{"formula": "rhodium monoxide", "sg": "R3̄m", "xc": "DFT-r2SCAN", "remark": "the magnetic order is undecided", "maximum local moment m_max [Bohr magnetons]": 0.34, "μ_0M [T]": 0.13, "absolute value of the spin polarization at E_F [%]": 49, "ferromagnetic stabilization energy relative to the lowest competing magnetic order [meV per magnetic atom]": 3.7}